According to HSE03, TaGeP in P4/nmm has a calculated bandgap of 0.0 eV.
At the HSE level, Ba2LuBiO6 in R-3 shows a calculated bandgap of 3.4 eV.
According to N12-SX, the (100) surface of MgH2OCl2 in Pnma (8.8 Å film) has a calculated bandgap of 6.2 eV.
According to HSE, HfTaW2C4 in Cmmm (constrained to the HfTaNb2C4 lattice) has a calculated bandgap of 0.0 eV.
At the HSE level, RhSbTe4 in P2/m shows a calculated bandgap of 0.0 eV.
At the r2SCANh level, Y3IrO6 in R-3 shows a calculated bandgap of 3.5 eV.
At the r2SCAN+U level, CaMnTeO6 in P312 shows a calculated bandgap of 3.0 eV.
According to HSE, ZrMoCN in P-6 has a calculated bandgap of 0.0 eV.
According to HISS+SOC, BeZn4SeTe4 in R3m has a calculated bandgap of 1.8 eV.
At the TPSS level, Ti6Nb2PdPt3 in I4mm shows a calculated bandgap of 0.0 eV.
At the DSH level, Mg4ZnCdO6 in C2/m shows a calculated bandgap of 5.6 eV.
At the HSE level, AgMnOSe in P4/nmm shows a calculated bandgap of 0.0 eV.
At the evGW@r2SCAN level, Li3Sb in Immm shows a calculated bandgap of 1.5 eV. In the lab, Li3Sb (hexagonal, P63/mmc) shows a band gap of 1.0 eV (n-type).
According to HSE, Ca3Co2O7 in Cc has a calculated bandgap of 1.3 eV.
At the HSE level, BaCu2Si in Pmmn shows a calculated bandgap of 0.0 eV.
According to HSE, NH4Cu(HSeO3)2Cl in Pnma has a calculated bandgap of 4.0 eV.
At the GW (G0W0@r2SCAN) level, strontium chloride hydroxide in P63mc shows a calculated bandgap of 8.1 eV.
At the HSE level, C5H8S2 in P21/c shows a calculated bandgap of 4.8 eV.
At the HSE level, Ni2RhAu in P4/mmm shows a calculated bandgap of 0.0 eV.
At the HSE level, Cs5AgSi3Te9 in P213 shows a calculated bandgap of 2.1 eV.
According to DD-RSH-CAM with spin-orbit coupling, LiBe2GaSe4 in I-42m has a calculated bandgap of 3.9 eV.
At the GW (G0W0@r2SCAN) level, MgZnSnF6 in P312 shows a calculated bandgap of 6.8 eV.
At the r2SCAN+U level, AlVF5 in Immm shows a calculated bandgap of 3.2 eV.
According to HSE, Ca2RhPdN in P4/mmm has a calculated bandgap of 0.0 eV.